HfZr3S6 (space group C2/m) was studied in r2SCAN, where its lightness (L*) equals 61, its a* value equals 12, its b* coordinate in CIELAB colour space equals 14 and its CIELAB chroma C* equals 18.
PuOsGeH2 (space group Cmcm, No. 63) was studied in r2SCAN, where its total magnetic moment per atom equals 0.00 μB per atom.
Within r2SCAN, Ca2YAl (space group P4mm, No. 99) is found to have an interband ε2 at 3 eV of 5.6 and an interband ε2 at 5 eV of 3.5.
ZnGaN2 (space group R3m, No. 160) was studied in r2SCAN, where its average volume per atom equals 12.1 Å³/atom.
orthorhombic FeTe2 was studied in r²SCAN+SOC (remark: The undoped crystal's own electrons and holes change the coefficient by 10 μV/K or more up to 10¹⁹ per cm³ at 600 K and up to 10²⁰ at 900 K, and the second set's often at heavier doping and lower temperature too. Those values hang on the gap, and on giving electrons and holes the same relaxation time. r2SCAN usually makes a gap too narrow), where its thermopower of the undoped material at 300 K assuming DOS-proportional scattering equals 654 μV K⁻¹, its thermopower of the undoped material at 600 K assuming DOS-proportional scattering equals 354 μV K⁻¹ and its thermopower of the undoped material at 900 K assuming DOS-proportional scattering equals 237 μV K⁻¹.
AlAs(110)/MgAl2O4(110) was studied in r²SCAN+rVV10, where its work of separation (WoS) equals 1.59 J/m², its shortest nearest-neighbour distance across the interface equals 1.81 Å and its dipole potential step across the interface equals 1.59 eV.
The (210) surface of TbMn4Si2 (space group P42/mnm) was studied in r2SCAN, where its E_surf equals 1.75 J/m².
BaSr3Ca2Mo2O12 (space group R3m, No. 160) was studied in r2SCAN (remark: signs depend on the cell's orientation), where its d33 coefficient for second-harmonic generation equals -2.34 pm/V, its d22 coefficient for second-harmonic generation equals -0.42 pm/V and its d31 coefficient for second-harmonic generation equals 0.21 pm/V.
BaSrLi2P2 (space group P-3m1, No. 164) was studied in r2SCAN, where its E_form equals -1.13 eV atom⁻¹.
Within r2SCAN, Tl4TiRu3O14 (space group R-3m, No. 166) is found to have an average volume per atom of 12.2 Å³/atom.
Within HSE12s, Ti5Nb3C2N6 (space group Pm) is found to have a density of electronic states g(E) within roughly 0.4 eV on either side of the Fermi level of 0.311 states/eV per atom.
ZrPS4Cl (space group P-1, No. 2) was studied in HSE06, where its theoretical bandgap energy equals 2.38 eV.